Simulation summary

With DFT (r2SCAN), we obtain for PtSi2As2 [P21] a net magnetic moment of 0.00 μB/formula unit. Calculations on potassium metathioborate [Immm, #71] with r2SCAN+rVV10 yield a magnetic moment of 0.00 μB/formula unit. With r2SCAN+U, we obtain for calcium chromite [Fd$\bar{3}$m, #227] a total magnetic moment of 6.00 μB/formula unit. With DFT-PBE, we obtain for fcc cobalt monohydride (remark: other calculations of this phase find no net moment) a total magnetic moment per formula unit of 1.18 μB.